DFT results

## orthorhombic TiGe (Pnma, #62)
r2SCAN meta-GGA results
cell volume V: 127.7 Å³
number of formula units Z: 4

## trigonal Sn2Ge7Si3 (P3m1, #156)
PET-OMat-S (machine-learned potential) results
cell volume V: 298.8 Å³
number of formula units Z: 1
volume per atom: 24.90 Å³